| formula | symmetry | theory | result |
|---|---|---|---|
| HoCu2In | Fm-3m | r²SCAN | imaginary part of the dielectric constant due to interband transitions at 3 eV 13; imaginary part of the dielectric constant due to interband transitions at 5 eV 9.2 |
| tetragonal Zr$_{2}$PdCu$_{3}$In$_{2}$ | P$\bar{4}$m2 | r²SCAN | imaginary part of the dielectric constant due to interband transitions at 3 eV 13; imaginary part of the dielectric constant due to interband transitions at 5 eV 15 |
| tetragonal Sc$_{3}$Bi | I4/mmm | r²SCAN | imaginary part of the dielectric constant due to interband transitions at 0.5 eV 44; imaginary part of the dielectric constant due to interband transitions at 0.75 eV 39; imaginary part of the dielectric constant due to interband transitions at 1 eV 26; imaginary part of the dielectric constant due to interband transitions at 1.25 eV 19; imaginary part of the dielectric constant due to interband transitions at 1.5 eV 17; imaginary part of the dielectric constant due to interband transitions at 2 eV 17 |
| rhombohedral PdPtAu$_{2}$ | R3m | r²SCAN | imaginary part of the dielectric constant due to interband transitions at 3 eV 9.3; imaginary part of the dielectric constant due to interband transitions at 5 eV 5.0 |
| orthorhombic La$_{6}$Ag$_{5}$Al | Cmmm | r²SCAN | imaginary part of the dielectric constant due to interband transitions at 3 eV 8.1; imaginary part of the dielectric constant due to interband transitions at 5 eV 5.0 |
| orthorhombic Sc$_{3}$ZrP$_{4}$ | Cmmm | r²SCAN | imaginary part of the dielectric constant due to interband transitions at 3 eV 11; imaginary part of the dielectric constant due to interband transitions at 5 eV 9.9 |
| CaCuGa | C2/m | r²SCAN | imaginary part of the dielectric constant due to interband transitions at 0.5 eV 53; imaginary part of the dielectric constant due to interband transitions at 0.75 eV 42; imaginary part of the dielectric constant due to interband transitions at 1 eV 36; imaginary part of the dielectric constant due to interband transitions at 1.25 eV 23; imaginary part of the dielectric constant due to interband transitions at 1.5 eV 21; imaginary part of the dielectric constant due to interband transitions at 2 eV 19 |
| orthorhombic Hf$_{3}$SiC | Cmcm | r²SCAN | imaginary part of the dielectric constant due to interband transitions at 3 eV 13; imaginary part of the dielectric constant due to interband transitions at 5 eV 9.4 |
| monoclinic La$_{3}$Rh$_{7}$P$_{4}$ | C2/m | r²SCAN | imaginary part of the dielectric constant due to interband transitions at 0.5 eV 44; imaginary part of the dielectric constant due to interband transitions at 0.75 eV 37; imaginary part of the dielectric constant due to interband transitions at 1 eV 29; imaginary part of the dielectric constant due to interband transitions at 1.25 eV 26; imaginary part of the dielectric constant due to interband transitions at 1.5 eV 24; imaginary part of the dielectric constant due to interband transitions at 2 eV 20 |
| tetragonal Ti$_{5}$Co$_{4}$Ag | P4/mmm | r²SCAN | imaginary part of the dielectric constant due to interband transitions at 0.5 eV 74; imaginary part of the dielectric constant due to interband transitions at 0.75 eV 36; imaginary part of the dielectric constant due to interband transitions at 1 eV 20; imaginary part of the dielectric constant due to interband transitions at 1.25 eV 15; imaginary part of the dielectric constant due to interband transitions at 1.5 eV 18; imaginary part of the dielectric constant due to interband transitions at 2 eV 17 |
| orthorhombic V$_{2}$WPd | Cmmm | r²SCAN | imaginary part of the dielectric constant due to interband transitions at 0.5 eV 102; imaginary part of the dielectric constant due to interband transitions at 0.75 eV 67; imaginary part of the dielectric constant due to interband transitions at 1 eV 45; imaginary part of the dielectric constant due to interband transitions at 1.25 eV 37; imaginary part of the dielectric constant due to interband transitions at 1.5 eV 34; imaginary part of the dielectric constant due to interband transitions at 2 eV 29 |
| alpha-Mn-type Sc$_{5}$Re$_{24}$ | - | r²SCAN | imaginary part of the dielectric constant due to interband transitions at 3 eV 26; imaginary part of the dielectric constant due to interband transitions at 5 eV 17 |